DFT results

Q: What does HSE give for Tl2UI4F2 [C2/m]?
A: The calculated minimum direct band gap is 3.34 eV.

Q: What does r2SCAN+rVV10 give for C14H18O12S2Zn [P-1]?
A: The phonon cutoff frequency is 3691 cm⁻¹ and the ω_LO,max at Γ is 3691 cm⁻¹.

Task: estimate the r2SCAN+rVV10 result for RbErO2(10-14) (R-3m) covered by AlSb(110) (F-43m).
Answer: W_sep 0.68 J/m², minimum interfacial distance 1.76 Å and interface dipole 2.29 eV

Q: What does HSE06+SOC give for mobile electrons in BiGa3(BO3)4 [R32]?
A: The thermoelectric power (TEP) at 300 K with doping of 1e+18 per cubic centimetre is -716 uV/K, the thermoelectric power (TEP) at 300 K with doping of 1e+19 per cubic centimetre is -518 uV/K, the thermoelectric power (TEP) at 300 K with doping of 1e+20 per cubic centimetre is -320 uV/K and the thermoelectric power (TEP) at 300 K with doping of 1e+21 per cubic centimetre is -126 uV/K.

Task: estimate the LDA result for Mg2Zn2S3Se [C2/m] (remark: doubtful: it includes the strain energy of another functional's geometry).
Answer: formation energy -1.15 eV/atom

Q: What does r2SCAN with HSE06 band edges give for the Ca(i) defect in CaB2C2 [I4/mcm] (in the growth that favours it most) (remark: further charges may be stable)?
A: The midgap formation energy is 2.51 eV.

Task: estimate the r²SCAN result for the Cu-In compound Cu5In [C2/m].
Answer: spectral extent of optical hyperbolicity 0.00 eV and average interband contribution to Im(ε) in the 800–2500 nm range 6.8

Task: estimate the r²SCAN result for the Ag-Au compound AgAu5 [P-62m].
Answer: average volume of silver atoms by Bader partitioning 15.2 Å^3 and average volume of gold atoms by Bader partitioning 18.0 Å^3

Task: estimate the r²SCAN result for La3Rh9Sn3Si2 [P-62m].
Answer: main component V_zz of the EFG tensor at Si -1.68 ×10²¹ V/m² and asymmetry parameter η of the Si EFG tensor 0.00

Q: What does r²SCAN give for the Au-In-Ga compound Au12In3Ga [P4/mmm]?
A: The unscreened Drude ħω_p is 7.60 eV, the smallest principal value of unscreened ħω_p is 7.35 eV, the plasmonic FOM (−Re ε/Im ε) at 633 nm is 1.3, the solar-weighted absorptance of an optically thick sample is 23 %, the visible transmittance T_vis at a film thickness of 10 nm is 36 % and the spectral extent of optical hyperbolicity is 0.00 eV.

Task: estimate the r²SCAN result for Y2CuGe [P21/m].
Answer: ρ × λ (worst axis) 42.4 ×10⁻¹⁶ Ω m² and transport spin polarization P_t 42 %

Task: estimate the r²SCAN result for MgPt9Sb2 (magnesium platinum antimonide) [P4/mmm].
Answer: DOS at the Fermi level (SOC included) 0.42 per eV per atom

Q: What does r2SCAN+U give for Na3NpF7 (sodium neptunium fluoride) [Cm]?
A: The magnetic moment is 0.27 μ_B/atom.

Q: What does r²SCAN give for Ba2CdNpO6 [P21/c]?
A: The first-neighbor distance r(Np–O) is 2.06 Å, the first-neighbor distance r(Cd–O) is 2.29 Å and the first-neighbor distance r(Ba–O) is 2.71 Å.

Q: What does r²SCAN give for MgSiO3 [R3c]?
A: The rigidity modulus is 155 GPa and the E-modulus is 384 GPa.
Experimentally, MgSiO3 (perovskite, Pnma) has a shear modulus of 184 GPa (isotropic aggregate value). Experimentally, MgSiO3 (phase not stated) has a Young's modulus of 90 GPa (ceramic).

Q: What does r2SCANh give for LiTaSe3 (lithium tantalum selenide) [Pnma]?
A: The calculated minimum direct energy gap is 0.628 eV.

Q: What does HSE give for a (010) slab of Ca-Pt-Ga-Sn compound Ca2Pt2GaSn3 [Cm] (6.6 Å film)?
A: The calculated band gap E_g is 0.00 eV.

Q: What does r2SCAN+U give for BaSrCuO3 (barium strontium copper oxide) [Imm2]?
A: The formation energy is -2.28 eV/atom.

Task: estimate the r2SCAN+rVV10 result for SrCaS2 [P4/mmm].
Answer: main component V_zz of the EFG tensor at Sr 0.048 ×10²¹ V/m², asymmetry parameter η of the Sr EFG tensor 0.00, absolute value of eQV_zz/h at the strontium nucleus 0.355 MHz, frequency of the uppermost Sr NQR line 0.059 MHz, main component V_zz of the EFG tensor at Ca -0.062 ×10²¹ V/m² and asymmetry parameter η of the Ca EFG tensor 0.00

Task: estimate the r2SCAN+rVV10 result for CuC6H8O4·2H2O [P-1].
Answer: μ_0M 0.059 T

Task: estimate the r²SCAN result for the Nb-Ta-Mo compound Nb2Ta4Mo3 [P-3m1].
Answer: formation energy -0.09 eV/atom

Q: What does PBEsol+DMFT give for FeCN2 [R-3m]?
A: The long-time d-shell moment in the paramagnet (maximum over sites) is 3.746 μB and the largest instantaneous d-electron local moment is 3.784 μB.

Task: estimate the r²SCAN result for Zr4N3 (zirconium nitride) [C2/m] (remark: metallic, and in good metals electrons carry most of the heat).
Answer: ratio of bulk to shear moduli (K/G) 1.89, longitudinal sound velocity 7.16 km s⁻¹, shear-wave speed c_s 3.99 km s⁻¹, v_m 4.44 km s⁻¹, Debye temperature T_D 551 K and lower limit of lattice thermal conductivity 1.5 W/mK

Task: estimate the r²SCAN result for SrRuO4 [I41/a].
Answer: average spin moment per Ru atom including induced moments 2 μB